Q: What does DFT (PBEsol) give for orthorhombic B4P3As [Amm2]?
A: The volume of the conventional unit cell (16 atoms) is 192.9 Å³.

Task: estimate the r2SCAN meta-GGA result for FrNa2AsS4 [I-42m].
Answer: cell volume V (16 atoms) 466.9 Å³ and volume per atom 29.18 Å³